compound & functional & remark & result \\
\hline
I4/mmm In (110) deposited on C2/c Cu6Sn5 (110) & r2SCAN+rVV10 & - & work of separation 1.57 J/m²; shortest distance across 2.59 Å; contact potential -0.29 eV \\
Pnma GeS (100) deposited on P42/mnm MgF2 (101) & r2SCAN+rVV10 & - & work of separation 0.28 J/m²; shortest distance across 2.84 Å; interface dipole 0.00 eV \\
P-3m1 HfS2(0001) on Fm-3m Cs2ZrCl6(111) & r2SCAN+rVV10 & - & work of separation 0.257 J/m²; shortest distance across 3.71 Å; interface dipole 0.174 eV \\
P-4m2 Si3Ge (110) [diamond structure (100)] deposited on Fm-3m AgCl (100) & r2SCAN+rVV10 & - & work of separation 1.35 J/m²; shortest distance across 2.15 Å; interface dipole -0.271 eV \\
Pbcn W2C (111) deposited on Fm-3m Cu (100) & r2SCAN+rVV10 & - & work of separation 3.83 J/m²; shortest distance across 2.07 Å; contact potential -0.249 eV \\
P-4m2 CdZnTe2(112) [zincblende (110)] on R-3m RbTbS2(10-14) & r2SCAN+rVV10 & - & work of separation 0.421 J/m²; shortest distance across 2.58 Å; interface dipole 1.17 eV \\
P63/mmc MoS2 (0001) deposited on Fd-3m Si (100) & r2SCAN+rVV10 & - & work of separation 0.66 J/m²; shortest distance across 2.33 Å; interface dipole 0.39 eV \\
monoclinic tungsten trioxide-structured WO3 (001) with a Ta (110) overlayer & r2SCAN+rVV10 & this method failed its lab check & work of separation 2.79 J/m²; work of adhesion (at most twice the metal's surface energy) 2.79 J/m²; contact angle 91 degrees \\
Al-terminated 211 MAX-structured Ti2AlN (0001) with a Sr (001) overlayer & r2SCAN+rVV10 & - & work of separation 1.29 J/m²; work of adhesion (at most twice the metal's surface energy) 0.84 J/m²; contact angle 0 degrees; spacing 2.69 Å \\
N-terminated ε-Fe2N-structured Ta2N (−12−11) with a Cu3Au (111) overlayer & r2SCAN+rVV10 & - & work of separation 2.64 J/m²; work of adhesion (at most twice the metal's surface energy) 2.64 J/m²; contact angle 51 degrees; spacing 1.39 Å \\
R-3m RbDyO2 (0001) deposited on R-3c InF3 (01-12) & r2SCAN+rVV10 & - & work of separation 0.301 J/m²; shortest distance across 2.80 Å; interface dipole -2.90 eV \\
N-terminated ε-Fe2N-structured Ta2N (11−21) with a Na (110) overlayer & r2SCAN+rVV10 & - & work of separation 0.890 J/m²; work of adhesion (at most twice the metal's surface energy) 0.526 J/m²; contact angle 0 degrees; spacing 1.81 Å \\
Fm-3m Th(110) on 4H SiC(11-20), fit 3 & r2SCAN+rVV10 & this method failed a lab check: work of separation & work of separation 2.70 J/m² \\
F-43m AlAs(110) on C2/m Ga2O3(100) & r2SCAN+rVV10 & - & work of separation 0.83 J/m²; shortest distance across 1.82 Å; interface dipole 0.58 eV \\
I4/mmm Bi2O2Se (103) deposited on F-43m GaAs (110) & r2SCAN+rVV10 & - & work of separation 0.65 J/m²; shortest distance across 1.89 Å; interface dipole -0.60 eV \\
I-42d SiO2(001) on Fm-3m MgO(100) & r2SCAN+rVV10 & - & work of separation 1.61 J/m²; shortest distance across 1.65 Å; interface dipole 3.67 eV \\